First-principles data

We ran DFT (r2SCAN) on α-MnMoO4-type CrO4V and found that its volume of the conventional unit cell is 561.1 Å³ and its number of atoms in the cell is 48.